Calculated properties

We ran r2SCAN on Ag2CuAuF6 (space group P-1) and found that its K/μ is 4.01, its longitudinal wave velocity is 3.23 km s⁻¹, its transverse elastic wave velocity v_t is 1.39 km s⁻¹, its average elastic wave velocity v_m is 1.58 km s⁻¹, its θ_D is 197 K and its minimum lattice thermal conductivity is 0.59 W m⁻¹ K⁻¹. When MnFe5CoNi (space group Immm, #71) (+1.5% equibiaxial strain in (001)) is calculated with MEAM (force field), the volume per atom is 12 Å³/atom. When Ag2HgSnTe3S (space group Cm, #8) (calculated at 300 K) is calculated with r2SCAN+rVV10, the wavenumber below which vibrational modes carry 50% of the heat current is 15 cm^-1 and the wavenumber below which vibrational modes carry 90% of the heat current is 66 cm^-1. When Ce4FeO10 (space group P2/c, #13) is calculated with r2SCAN, the Weiss constant θ is -408 K, the magnon bandwidth W is 88 meV and the spin-wave velocity v_sw (maximum) is 35 km s⁻¹. When HgS (space group C2/c, #15) is calculated with r2SCAN+rVV10, the density is 7.94 g/cc and the cohesive energy per atom is 2.12 eV per atom. As measured, HgS (cinnabar, P3121) has a density of 8.12 g/cm³ (293 K). As measured, HgS (phase not stated) has a cohesive energy of 2.04 eV per atom (298 K). When SrAg2F11 (space group I4/mcm, #140) is calculated with r2SCAN, the zz component of the Ag electric-field-gradient tensor in its principal axis system is -8.14 ×10²¹ V/m², the Ag quadrupolar asymmetry parameter η_Q is 0.07, the zz component of the Sr electric-field-gradient tensor in its principal axis system is 2.87 ×10²¹ V/m², the Sr quadrupolar asymmetry parameter η_Q is 0.00, the magnitude of C_Q(Sr) is 21.1 MHz and the highest-frequency Sr NQR line is 3.52 MHz. We ran r2SCAN+U on BaMnAsO6 (space group P312, #149) (calculated at 300 K) (remark: metallic, and in good metals electrons carry most of the heat; the lattice part leaves out scattering by electrons, so may be too high) and found that its lattice thermal conductivity is 4.4 W m⁻¹ K⁻¹, its κ_L (isotopically pure) is 4.4 W m⁻¹ K⁻¹, its phonon thermal conductivity κ_ph in grains of size 100 nm is 3.4 W m⁻¹ K⁻¹, its lattice thermal diffusivity is 1.9 mm²/s, its volumetric heat capacity at constant volume is 2.28 MJ/(m³ K) and its anharmonic phonon linewidth as a percentage of phonon frequency (weighted by heat capacity) is 2.3. When La8As3Se4S (space group R-3m, #166) is calculated with r2SCAN+rVV10, the avg. Bader charge (La) is 1.60 e, the avg. Bader charge (As) is -1.81 e, the avg. Bader charge (Se) is -1.46 e and the avg. Bader charge (S) is -1.55 e. When Ta2NbW3 (space group R-3m, #166) is calculated with WC, the average DOS within approximately ±0.4 eV of the Fermi level is 0.689 states/eV per atom. When Pd4Pt4Au (space group I4/mmm, #139) is calculated with r2SCAN, the average Bader volume of Pd is 14.3 Å³, the average Bader volume of Pt is 16.3 Å³ and the average Bader volume of Au is 16.0 Å³. When the (410) surface of NiIrP (space group Pnma) (no spin) is calculated with r2SCAN, the E_vac − E_F is 5.0 eV. We ran r2SCAN+rVV10 on Mg2Ga2Se5 (space group P-3m1, #164) (calculated at 300 K) and found that its 50% quantile of the κ_L-weighted phonon frequency distribution for a 100 nm grain size is 68 cm^-1 and its 90% quantile of the κ_L-weighted phonon frequency distribution for a 100 nm grain size is 109 cm^-1. When LiAsSe2 (space group Cc, #9) is calculated with HSE06, the high-frequency dielectric constant is 8.61, the optical index n is 2.93, the n_max − n_min is 0.583, the sub-bandgap reflectance is 0.242 and the electronic polarizability volume is 15.6 Å³ per formula unit. When positive charge carriers (holes) in SnNS (space group P21/c, #14) is calculated with HSE06+SOC, the Seebeck coefficient at 300 K and a carrier concentration of 1e+18 cm⁻³ is 530 μV K⁻¹, the Seebeck coefficient at 300 K and a carrier concentration of 1e+19 cm⁻³ is 335 μV K⁻¹, the Seebeck coefficient at 300 K and a carrier concentration of 1e+20 cm⁻³ is 154 μV K⁻¹ and the Seebeck coefficient at 300 K and a carrier concentration of 1e+21 cm⁻³ is 29 μV K⁻¹. When Zn2AsBr (space group I-42d, #122) is calculated with r2SCAN+rVV10, the valence-band hole effective mass within the ab plane is 0.71 m_e and the m_h* (∥ c) is 0.95 m_e. When CB electrons in InSiSe3 (space group P-31m, #162) is calculated with HSE06+SOC, the maximum power factor per unit relaxation time (PF/τ) for Seebeck magnitudes ≥ 100 μV/K at 300 K is 1.6 ×10¹⁰ W/(m K² s) and the maximum power factor per unit relaxation time (PF/τ) for Seebeck magnitudes ≥ 100 μV/K at 600 K is 5.7 ×10¹⁰ W/(m K² s). When CsHgInBr6 (space group P312, #149) is calculated with PBEsol (remark: without LO-TO splitting), the maximum zone-center phonon frequency (no LO-TO splitting) is 181 cm^-1. When a film of zinc-blende ZnTe(110) on hexagonal GaS(0001) is calculated with r2SCAN+rVV10, the interfacial work of separation is 0.17 J m-2, the shortest interatomic distance across the interface is 3.72 Å and the interfacial dipole energy is 0.03 eV. We ran r2SCAN on La2ZrPd9 (space group P4/mmm, #123) and found that its phonon energy at which the cumulative resistivity at 77 K reaches 50% of its total is 12 meV. When Cu2WS7 (space group P21, #4) is calculated with r2SCAN+D4, the volume per atom is 23 Å³/atom. When SrCeO2I (space group Cmcm, #63) is calculated with r2SCAN+U, the DOS effective mass m_d* of the conduction band is 1.5 m_e, the effective density of states for electrons at T = 300 K is 4.4e+19 per cm³, the E(next same-spin CB) − E(lowest CB) is 0.04 eV, the separation between E_c↑ and E_c↓ is 0.03 eV, the effective mass of holes is 28 m_e and the density of states effective mass of holes is 9.1 m_e. We ran r2SCAN on Ca2AgZn16 (space group R3m, #160) and found that its density of electronic states at ε_F is 0.29 per eV per atom. We ran r2SCAN with HSE06 band edges on Co on Ba's site in rock-salt BaO (space group Fm-3m) (remark: further charges may be stable) and found that its number of unpaired spins in charge state +2 is 5, its number of unpaired spins in charge state +1 is 4 and its number of unpaired spins in charge state -1 is 2. We ran HSE06 on Al3PSb2 (space group Imm2) and found that its calculated E_g (direct) is 1.537 eV.